| Compound | Space group | Functional | Highest spin moment in any atom-centred sphere [μB] |
|---|---|---|---|
| lanthanum iron silicide LaFe2Si2 | I4/mmm, #139 | DFT (r2SCAN) | 2.43 |
| sodium zirconium vanadium fluoride NaZr2VF11 | C2/m, #12 | r2SCAN+U | 2.27 |
| manganese palladium germanide MnPd14Ge | Amm2, #38 | DFT (r2SCAN) | 4.10 |
| calcium rhodium oxide Ca6Rh5O15 | R32, #155 | DFT (r2SCAN) | 0.53 |